Calculated properties

Calculations on Mg3Ta4ReAu4 (P4/mmm) with r²SCAN yield a unit cell volume of 209.6 Å³ and a number of formula units Z of 1.

With r²SCAN, we obtain for TbAuCd (P-62m) a unit cell volume (Z = 3) of 203.3 Å³.

Calculations on In₃Co (P4₂/mnm) with r²SCAN yield a unit cell volume (Z = 4) of 328.6 Å³ and a volume per atom of 20.54 Å³.

With r²SCAN, we obtain for CuNi₂Si₂ (Pmc2₁) a unit cell volume of 939.2 Å³ and a number of atoms in the cell of 80.

With PBE+D3(BJ), we obtain for Zr₄SnHf₃S₁₆ (C2/m) a unit cell volume of 1049 Å³, a number of atoms in the cell of 48 and a volume per atom of 21.86 Å³.

With PET-MAD-S 1.6 (machine-learned potential), we obtain for Ca3PtGa3Sn2 (P-62m) a unit cell volume of 205.1 Å³ and a number of atoms in the cell of 9.

With PBE, we obtain for Ce2SbP (R-3m) a unit cell volume (hexagonal axes) of 338.2 Å³ and a number of atoms in the cell of 12.

With r²SCAN, we obtain for IrCoSc₂ (Fm3̄m) a unit cell volume (Z = 4) of 258.4 Å³.

Calculations on Ga₃Se₂S (Cm) with PBE+D3(BJ) yield a unit cell volume (24 atoms) of 566.6 Å³.

With r²SCAN, we obtain for GeS₂O₆ (P2₁/c) a unit cell volume of 234.4 Å³, a number of formula units Z of 2 and a volume per atom of 13.02 Å³.

Calculations on Zn₂Hg₂CdS₅ (I4̄m2) with r²SCAN yield a unit cell volume of 462.6 Å³, a number of formula units Z of 2 and a volume per atom of 23.13 Å³.

Calculations on ZnCu₃ (I4/mmm) with r²SCAN yield a unit cell volume of 95.28 Å³ and a number of formula units Z of 2.

Calculations on SnSc₅B₈Sb (P3m1) with r2SCAN+rVV10 yield a unit cell volume (15 atoms) of 190.7 Å³.

With r2SCAN+D4, we obtain for Hg₂CuBS₄ (I4̄2m) a unit cell volume (16 atoms) of 307.7 Å³ and a volume per atom of 19.23 Å³.

With CHGNet 0.3.0 (machine-learned potential), we obtain for GeSi3 (P3m1) a unit cell volume of 254.6 Å³ and a number of formula units Z of 3.

With r²SCAN, we obtain for Si₂Se (Cmcm) a unit cell volume of 282.8 Å³ and a number of atoms in the cell of 12.

With r²SCAN, we obtain for gold dioxide (I4₁/amd) a unit cell volume (Z = 4) of 164.2 Å³.

With PBE, we obtain for FeNa₃P₂ (Ibam) a unit cell volume (Z = 4) of 506.9 Å³.

Calculations on SnSi₇C₈ (Pm) with LDA yield a unit cell volume (16 atoms) of 170.7 Å³.

Calculations on CdCu₂SiS₃Se (Cm) with PBEsol yield a unit cell volume (Z = 2) of 310.5 Å³.

With r²SCAN, we obtain for MoWTiTa (P4mm) a unit cell volume of 65.18 Å³ and a number of formula units Z of 1.

With PBE, we obtain for B2 RuTi (Pm3̄m) a unit cell volume of 29.24 Å³, a number of atoms in the cell of 2 and a volume per atom of 14.62 Å³.

Calculations on V₂ScO₆ (Cm) with r2SCANh yield a unit cell volume of 200.3 Å³, a number of atoms in the cell of 18 and a volume per atom of 11.13 Å³.

Calculations on Ni₅Pd₂CoFe (Cm) with EAM (force field) yield a unit cell volume (18 atoms) of 216.2 Å³.